We ran the study of adsorption in HSE06 (starting from r2SCAN's structures) on a (001) slab of layered perovskite Sr$_2$TiO$_4$ (slab: large) and found that its adsorption energy of CO by HSE06 is -0.83 eV.